First-principles data

Calculations on Er6PtCl10 [P-1] with r2SCAN+rVV10 yield a cell volume (Z = 1) of 450.5 Å³. Calculations on Pd<sub>2</sub>S [I-43d] with r2SCAN+rVV10 yield a conventional cell volume of 577.1 Å³, a number of formula units Z of 12 and a volume per atom of 16.03 Å³.